{"compound": "ordered InSb0.25As0.75", "space_group": "P-43m", "method": "r2SCAN+rVV10", "volume V at T = 300 K [Å³/atom]": 29.88, "density at 300 K [g/cm3]": 5.60, "bulk modulus K0 in the static approximation [GPa]": 56, "bulk modulus at 0 K [GPa]": 55, "bulk modulus at 300 K [GPa]": 55, "isobaric heat capacity at 300 K [J/(mol K)]": 47.8}
{"compound": "ErO6ReSr2", "space_group": "Fm-3m", "method": "DFT (r2SCAN)", "energy above the convex hull [meV/atom]": 44, "density of states at the Fermi energy [per eV per atom]": 0.33, "bare Sommerfeld coefficient [mJ/(mol K²)]": 7.8, "mass density [g/cm3]": 7.46, "non-4f contribution to the total magnetic moment [μB per formula unit]": 2, "E_form (SOC) [eV/atom]": -2.892}